First-principles data

compound & symmetry & functional & Mn orbital magnetic moment (spin quantization axis along [1 −0.44 0.77]) [Bohr magnetons] & Mn orbital magnetic moment (spin quantization axis along [1 0.80 −0.13]) [Bohr magnetons] \\
\hline
C18H12MnN2O4 & P-1 & r2SCAN + spin-orbit coupling & -0.001 & -0.002 \\